Simulation summary

With DFT (r2SCAN), we obtain for the Sr-Cu-Zn compound Sr5Cu2Zn5 in C2/m a free-carrier plasma energy without interband screening of 3.41 eV, a minimum Drude plasma frequency over polarization directions of 2.98 eV, a lowest plasmon excitation energy of 9.94 eV, a plasmonic quality factor −ε1/ε2 at 633 nm of 1.3, an αs (opaque sample) of 29 % and a T_vis of a 10 nm film of 47 %.